Compound	Space group	System	Theory	Remark	Formation energy [eV]
Mg5Y	R32	neutral Mg-on-Y antisite, 24-atom cell, Mg-rich	HSE	doubtful: it includes the strain energy of another functional's geometry	-0.03
Pd₅SnSe (palladium tin selenide)	P4/mmm	neutral Se vacancy (V_{Se}), 28-atom cell, from the pure elements	DFT-LDA	doubtful: it includes the strain energy of another functional's geometry	2.25
ordered Mg₀.₇₅Zn₀.₂₅La	P4/mmm	neutral Zn vacancy (V_{Zn}), 32-atom cell, from the pure elements	DFT-LDA	doubtful: it includes the strain energy of another functional's geometry	1.40
AgSbTe₂	P-3m1	neutral Ag-on-Sb antisite defect (Ag_{Sb}) (site 2 of 2), 36-atom cell, from the pure elements	DFT-LDA	doubtful: it includes the strain energy of another functional's geometry	0.10